DFT results

Formula & Functional & Remark & Electron barrier height [eV] & Hole barrier height [eV] & expt. \\
\hline
AlN(000-1)–Ti3Pt5 interface & r²SCAN with HSE06 band edges & this method failed its lab check & 2.58 & 3.03 & - \\
P63/mmc Co(10-11) on P42/mnm MgF2(100) & r²SCAN+rVV10 with HSE06 band edges & this method failed a lab check: a barrier's change between two metals on one substrate & 3.13 & 6.50 & - \\
Ti2Ga3 on Ga2AsSb(110) & r²SCAN with HSE06 band edges & this method failed its lab check & 0.04 & 0.37 & - \\
diamond(110)–Ti3Ir interface & r²SCAN with HSE06 band edges & this method failed its lab check & 4.20 & 1.10 & - \\
Si(110)–HfSi2 interface & r²SCAN with HSE06 band edges & this method failed its lab check & 0.49 & 0.63 & HfSi2 on Si: Schottky barrier for electrons = 0.55 eV (n-type) \\
AlGaSb2(001)–HfRh interface & r²SCAN with HSE06 band edges & this method failed its lab check & 0.36 & 0.48 & - \\
3C-SiC(001)–PtSn interface & r²SCAN with HSE06 band edges & this method failed its lab check & 0.63 & 1.59 & - \\
AlP(110)–VPd3 interface & r²SCAN with HSE06 band edges & this method failed its lab check & 0.85 & 1.41 & - \\